r2SCAN+rVV10 predicts that triclinic ZnRe<sub>2</sub>O<sub>8</sub>·4H<sub>2</sub>O (P-1, #2) has a V/N of 10.9 Å³/atom.

HSE06+D3 gives tetragonal HgLi2SnTe4 (I-42m) a V/N of 30.4 Å³/atom.